{"compound": "ordered Sn₀.₂₅Ge₀.₂₅Si₀.₅O₂", "space_group": "Cmm2, no. 35", "method": "r²SCAN", "unit cell volume [Å³]": 220.2, "number of atoms in the cell": 24}
{"compound": "LaBiAl₂O₆", "space_group": "I4mm, no. 107", "method": "PBEsol", "volume of the unit cell [Å³]": 217.0, "number of formula units Z": 2}